| formula | space group | case | theory | remark | mean velocity of electrons over their first 50 nm at 20 kV/cm [10⁷ cm/s] | electron mobility along the field by Monte Carlo [cm²/(V s)] |
|---|---|---|---|---|---|---|
| AgZnGaTe3 (silver zinc gallium telluride) | C2221, orthorhombic | bands: hse06, direction: fastest, kelvin: 300, field: 20, length: 50, height: 0.75 | ensemble Monte Carlo (on r2SCAN's valleys corrected by HSE06, with an input set by hand) | with an input chosen by hand | 1.66 | 2100 |